Crystal & Space group & System & Theory & Energy of cleavage [J/m²] \\
\hline
monoclinic TlAu$_{3}$O$_{6}$ & C2/m, #12 & isolated sheet, 1 ML & r²SCAN+rVV10 & 0.6 \\
rhombohedral uranyl fluoride & R-3m, #166 & isolated sheet, 1 ML & r²SCAN+rVV10+SOC & 0.2 \\
orthorhombic digallium pentatelluride & Cmc2$_{1}$, #36 & isolated sheet, 1 ML & r²SCAN+D3(BJ) & 0.3 \\
monoclinic ScClI$_{2}$ & C2/m, #12 & isolated sheet, 1 ML & PET-OMat-S+D3(BJ) (machine-learned potential) & 0.2 \\
rhombohedral Al$_{2}$B$_{4}$N$_{5}$P & R3, #146 & isolated sheet, 1 ML & r²SCAN+D3(BJ) & 0.5 \\
hexagonal zinc indium sulfide & P6$_{3}$mc, #186 & isolated sheet, 2-layer & rev-vdW-DF2 & 0.6 \\
Nb3Br8 & P-3m1 & sheet, 2 layers & r²SCAN+D3(BJ) & 0.3 \\
rhombohedral CaBi$_{2}$O$_{4}$ & R-3m, #166 & isolated sheet, 1 ML & rev-vdW-DF2 & 0.2 \\
Te2As2S & R-3m & sheet, 3 layers & r²SCAN+D3(BJ) & 0.4 \\
ZrBrCl & R3m & sheet, 3 layers & PET-OMat-S+D3(BJ) (machine-learned potential) & 0.3 \\
InSbSe & Pm & sheet, 1 layer & r²SCAN+rVV10 & 0.3 \\
LuHCl & R-3m & sheet, 1 layer & r²SCAN+rVV10+SOC & 0.2 \\